| Formula | Space group | Method | Result |
|---|---|---|---|
| thallium strontium plutonium selenide (Tl2SrPuSe4) | P2/m | r2SCAN+rVV10 | electrons per atom (filled shells, Se 4p) 4.6; band centre from the valence band top (filled shells, Se 4p) -2.05 eV |
| Ba<sub>2</sub>Sn<sub>2</sub>Sb<sub>3</sub> | C2/m, no. 12 | r2SCAN+rVV10 | electrons per atom (filled shells, Ba 5p) 6.0; band centre from the Fermi level (filled shells, Ba 5p) -14.29 eV; electrons per atom (filled shells, Sn 5s) 1.7; band centre from the Fermi level (filled shells, Sn 5s) -7.18 eV; electrons per atom (filled shells, Sn 5p) 2.5; electrons per atom (filled shells, Sb 5s) 1.7 |
| La<sub>8</sub>IrCu<sub>2</sub> | C2/m, no. 12 | DFT (r2SCAN) | electrons per atom (filled shells, La 5d) 2.2; band centre from the Fermi level (filled shells, La 5d) -1.35 eV; electrons per atom (filled shells, La 4f) 0.1; band centre from the Fermi level (filled shells, La 4f) -1.39 eV; electrons per atom (filled shells, Ir 5d) 7.9; band centre from the Fermi level (filled shells, Ir 5d) -2.98 eV |
| Sr2Ca2SbAsO | I4mm | r2SCAN+rVV10 | electrons per atom (filled shells, Sb 5s) 1.7; band centre from the valence band top (filled shells, Sb 5s) -8.18 eV; electrons per atom (filled shells, Sb 5p) 5.0; band centre from the valence band top (filled shells, Sb 5p) -1.24 eV; electrons per atom (filled shells, As 4s) 1.8; band centre from the valence band top (filled shells, As 4s) -9.34 eV |
| Y<sub>3</sub>MgIn<sub>2</sub> | Cmmm, no. 65 | DFT (r2SCAN) | electrons per atom (filled shells, Y 4d) 2.2; band centre from the Fermi level (filled shells, Y 4d) -1.62 eV; electrons per atom (filled shells, In 5s) 1.2; band centre from the Fermi level (filled shells, In 5s) -5.83 eV; electrons per atom (filled shells, In 5p) 2.5; band centre from the Fermi level (filled shells, In 5p) -1.97 eV |
| Cs6U5O12(AsO4)4 | P-1 | DFT (r2SCAN) | electrons per atom (filled shells, As 4s) 0.5; band centre from the valence band top (filled shells, As 4s) -8.05 eV; electrons per atom (filled shells, As 4p) 1.2; band centre from the valence band top (filled shells, As 4p) -4.40 eV; electrons per atom (filled shells, O 2p) 4.7; band centre from the valence band top (filled shells, O 2p) -2.17 eV |
| Cs<sub>2</sub>CoPdO<sub>4</sub> | C2/m, no. 12 | r2SCAN+U+rVV10 | electrons per atom (filled shells, Cs 5p) 5.9; band centre from the valence band top (filled shells, Cs 5p) -7.65 eV; electrons per atom (filled shells, Co 3d) 6.9; band centre from the valence band top (filled shells, Co 3d) -4.24 eV; electrons per atom (filled shells, Pd 4d) 8.5; band centre from the valence band top (filled shells, Pd 4d) -2.02 eV |
| Ca<sub>3</sub>Ag<sub>2</sub>Au | Cmmm, no. 65 | DFT (r2SCAN) | electrons per atom (filled shells, Ag 4d) 9.9; band centre from the Fermi level (filled shells, Ag 4d) -5.06 eV; electrons per atom (filled shells, Au 5d) 9.8; band centre from the Fermi level (filled shells, Au 5d) -4.72 eV |
| UAu<sub>2</sub>Sn | I4/mmm, no. 139 | DFT (r2SCAN) | electrons per atom (filled shells, Sn 5s) 1.5; band centre from the Fermi level (filled shells, Sn 5s) -7.49 eV; electrons per atom (filled shells, Sn 5p) 2.8; band centre from the Fermi level (filled shells, Sn 5p) -3.23 eV |
| Sr<sub>2</sub>Cu<sub>4</sub>Zn<sub>3</sub>Ga | P-4m2, no. 115 | DFT (r2SCAN) | electrons per atom (filled shells, Ga 4p) 3.1; band centre from the Fermi level (filled shells, Ga 4p) -2.41 eV |
| Fe<sub>5</sub>Ga<sub>3</sub>Sn<sub>2</sub> | Cmcm, no. 63 | DFT (r2SCAN) | electrons per atom (filled shells, Fe 3d) 6.8; band centre from the Fermi level (filled shells, Fe 3d) -2.75 eV; electrons per atom (filled shells, Ga 4s) 1.2; band centre from the Fermi level (filled shells, Ga 4s) -6.84 eV; electrons per atom (filled shells, Ga 4p) 2.3; band centre from the Fermi level (filled shells, Ga 4p) -3.83 eV |
| CsK<sub>5</sub>O<sub>2</sub>I<sub>2</sub> | Cmmm, no. 65 | r2SCAN+rVV10 | electrons per atom (filled shells, I 5p) 5.7; band centre from the valence band top (filled shells, I 5p) -4.05 eV |
| Cu2CdSnTe3S | Cm | r2SCAN+rVV10 | electrons per atom (filled shells, Cu 3d) 9.8; band centre from the valence band top (filled shells, Cu 3d) -2.25 eV; electrons per atom (filled shells, Cd 4d) 10; band centre from the valence band top (filled shells, Cd 4d) -9.10 eV; electrons per atom (filled shells, Sn 5s) 1.4; band centre from the valence band top (filled shells, Sn 5s) -8.42 eV |
| Sr<sub>5</sub>Bi<sub>3</sub>Br | P6<sub>3</sub>/mcm, no. 193 | r2SCAN+rVV10 | electrons per atom (filled shells, Bi 6s) 1.8; band centre from the valence band top (filled shells, Bi 6s) -10.69 eV; electrons per atom (filled shells, Bi 6p) 4.9; band centre from the valence band top (filled shells, Bi 6p) -2.14 eV; electrons per atom (filled shells, Br 4p) 5.7; band centre from the valence band top (filled shells, Br 4p) -5.95 eV |
| SrMgPt<sub>2</sub>Al<sub>2</sub> | P-3m1, no. 164 | DFT (r2SCAN) | electrons per atom (filled shells, Pt 5d) 9.2; band centre from the Fermi level (filled shells, Pt 5d) -3.66 eV; electrons per atom (filled shells, Al 3p) 2.5; band centre from the Fermi level (filled shells, Al 3p) -3.16 eV |
| SrCaPdZn | R3m | r2SCAN+rVV10 | electrons per atom (filled shells, Pd 4d) 9.7; band centre from the Fermi level (filled shells, Pd 4d) -3.18 eV; electrons per atom (filled shells, Zn 3d) 10; band centre from the Fermi level (filled shells, Zn 3d) -7.49 eV |
| Sc2PdGa | P4/mmm | DFT (r2SCAN) | electrons per atom (filled shells, Ga 4p) 2.5; band centre from the Fermi level (filled shells, Ga 4p) -2.52 eV |
| CsPO<sub>2</sub>N<sub>2</sub>H<sub>4</sub> | P4<sub>3</sub>2<sub>1</sub>2, no. 96 | DFT (r2SCAN) | electrons per atom (filled shells, Cs 5p) 6.0; band centre from the valence band top (filled shells, Cs 5p) -6.36 eV; electrons per atom (filled shells, P 3p) 1.3; band centre from the valence band top (filled shells, P 3p) -5.37 eV; electrons per atom (filled shells, O 2p) 5.1; band centre from the valence band top (filled shells, O 2p) -2.08 eV |
| Rb4ZnH6 | Cm | DFT (r2SCAN) | electrons per atom (filled shells, Rb 4p) 6.0; band centre from the valence band top (filled shells, Rb 4p) -10.76 eV; electrons per atom (filled shells, Zn 3d) 10; band centre from the valence band top (filled shells, Zn 3d) -5.61 eV; electrons per atom (filled shells, H 1s) 1.6; band centre from the valence band top (filled shells, H 1s) -1.33 eV |
| Eu<sub>3</sub>Os<sub>2</sub>O<sub>10</sub> | C2/m, no. 12 | DFT (r2SCAN) | electrons per atom (filled shells, O 2p) 4.8; band centre from the Fermi level (filled shells, O 2p) -3.80 eV |
| KTl<sub>2</sub>Cl<sub>3</sub> | Immm, no. 71 | r2SCAN+rVV10 | electrons per atom (filled shells, K 3p) 6.0; band centre from the valence band top (filled shells, K 3p) -12.23 eV; electrons per atom (filled shells, Tl 6s) 1.9; band centre from the valence band top (filled shells, Tl 6s) -3.37 eV; electrons per atom (filled shells, Tl 6p) 0.8; electrons per atom (filled shells, Cl 3p) 5.6 |
| AgSb2S4 | C2/c | DFT (r2SCAN) | electrons per atom (filled shells, Ag 4d) 9.8; band centre from the Fermi level (filled shells, Ag 4d) -3.66 eV; electrons per atom (filled shells, Sb 5s) 1.8; band centre from the Fermi level (filled shells, Sb 5s) -8.58 eV; electrons per atom (filled shells, Sb 5p) 2.3; electrons per atom (filled shells, S 3p) 4.7 |
| Ba<sub>2</sub>Zn<sub>3</sub>Sn | Fmmm, no. 69 | DFT (r2SCAN) | electrons per atom (filled shells, Sn 5p) 4.3; band centre from the Fermi level (filled shells, Sn 5p) -1.66 eV |
| La<sub>2</sub>RhIr<sub>3</sub>Ga<sub>4</sub> | P-4m2, no. 115 | DFT (r2SCAN) | electrons per atom (filled shells, La 5d) 1.9; band centre from the Fermi level (filled shells, La 5d) -2.97 eV; electrons per atom (filled shells, La 4f) 0.2; band centre from the Fermi level (filled shells, La 4f) -1.99 eV; electrons per atom (filled shells, Rh 4d) 8.4; band centre from the Fermi level (filled shells, Rh 4d) -2.48 eV |